Within r2SCAN meta-GGA, rhombohedral K4RuH6 in #167 is found to have a unit cell volume (hexagonal axes) of 1146 Å³ and a number of atoms in the cell of 66.
M'-yttrium tantalate in #13 was studied in MACE-MPA-0 (machine-learned potential), where its unit cell volume equals 152.7 Å³, its number of atoms in the cell equals 12 and its volume per atom equals 12.73 Å³.
Within DFT (PBE), cubic LaCaAlTiO6 in #216 is found to have a unit cell volume (Z = 4) of 455.0 Å³ and a volume per atom of 11.37 Å³.
Within HSE06 hybrid DFT, hexagonal AsSeF in #186 is found to have a unit cell volume of 125.9 Å³ and a number of formula units Z of 2.
Within r2SCAN meta-GGA, tetragonal MnO (manganese monoxide) in #119 is found to have a unit cell volume of 51.00 Å³ and a number of formula units Z of 2.
Within PET-OMat-S (machine-learned potential), monoclinic PdNi3GeSi3 in #6 is found to have a unit cell volume of 106.1 Å³ and a number of atoms in the cell of 8.
tetragonal Al4SnSb2Se in #121 was studied in MACE-MPA-0 (machine-learned potential), where its unit cell volume (16 atoms) equals 458.7 Å³.
monoclinic La2NiSi in #11 was studied in r2SCAN meta-GGA, where its unit cell volume equals 200.7 Å³ and its number of atoms in the cell equals 8.
Within r2SCAN meta-GGA, Zr2TaNbGe2 in P-4m2 is found to have a unit cell volume of 112.0 Å³ and a number of formula units Z of 1.
K4PCl in R-3m was studied in r2SCAN meta-GGA, where its unit cell volume (hexagonal axes) equals 683.9 Å³ and its number of atoms in the cell equals 18.
Within r2SCAN meta-GGA, La3Th5P8 in R-3m is found to have a unit cell volume (hexagonal axes, Z = 3) of 1254 Å³ and a volume per atom of 26.13 Å³.
Within PET-OMat-S (machine-learned potential), Zn4TeO3 in P-43m is found to have a unit cell volume of 126.2 Å³, a number of formula units Z of 1 and a volume per atom of 15.78 Å³.
Within DFT (PBE), rhombohedral ordered In0.5Ga0.5As in #166 is found to have a unit cell volume (hexagonal axes) of 259.9 Å³ and a number of atoms in the cell of 12.
Within WC, tetragonal YNiP2 in #119 is found to have a unit cell volume of 130.5 Å³ and a number of atoms in the cell of 8.
Within r2SCAN meta-GGA, ZrS in P63/mmc is found to have a unit cell volume (Z = 2) of 70.89 Å³.
Within MACE-MPA-0 (machine-learned potential), V2CN in P4/mmm is found to have a unit cell volume of 35.21 Å³ and a number of formula units Z of 1.
CaCuAlSb2 in P3m1 was studied in vdW-DF-C09, where its unit cell volume (5 atoms) equals 128.0 Å³.
Within PBE+D3(BJ), Ca2CdSnF8 in P4mm is found to have a unit cell volume of 180.9 Å³, a number of atoms in the cell of 12 and a volume per atom of 15.07 Å³.
Within r2SCAN+rVV10, monoclinic MnN4H8Cl2 (bis(hydrazine)manganese(II) chloride) in #12 is found to have a unit cell volume (30 atoms) of 288.6 Å³.
Within SOGGA, KRbTiBrCl5 in Imm2 is found to have a unit cell volume of 483.7 Å³ and a number of formula units Z of 2.
orthorhombic HfV2O4 in #74 was studied in DFT (PBEsol), where its unit cell volume equals 278.7 Å³ and its number of formula units Z equals 4.
KGeP in R3m was studied in r2SCAN+rVV10, where its unit cell volume (hexagonal axes) equals 223.7 Å³ and its number of atoms in the cell equals 9.
Within r2SCAN meta-GGA, monoclinic Hf2Zr4BC3 in #5 is found to have a unit cell volume (Z = 2) of 315.8 Å³.
Within r2SCAN+U, triclinic CaCo5O10 in #1 is found to have a unit cell volume of 327.7 Å³ and a number of atoms in the cell of 32.
Within r2SCAN meta-GGA, La4AsS3 in I4/mmm is found to have a unit cell volume (16 atoms) of 425.8 Å³ and a volume per atom of 26.61 Å³.
Within revTPSS, hexagonal SrAgP in #194 is found to have a unit cell volume (Z = 2) of 138.0 Å³.
Cs2CaZn2S4 in C2/m was studied in HSE06 hybrid DFT, where its unit cell volume equals 486.6 Å³ and its number of atoms in the cell equals 18.
triclinic C13H11BrF3NO4 in #2 was studied in r2SCAN+rVV10, where its unit cell volume (Z = 2) equals 689.0 Å³.
Within LAK, tetragonal YGe2TaO8 in #119 is found to have a unit cell volume of 290.7 Å³ and a number of atoms in the cell of 24.
orthorhombic ordered Ba0.5Sr0.5Mg2Cu2 in #65 was studied in MS0, where its unit cell volume (20 atoms) equals 456.2 Å³.
LiAgAl2S4 in I-42m was studied in r2SCAN meta-GGA, where its unit cell volume (16 atoms) equals 325.6 Å³.
Within SevenNet-l3i5 (machine-learned potential), MgZnSc3AlO8 in R3m is found to have a unit cell volume (hexagonal axes, Z = 3) of 487.7 Å³.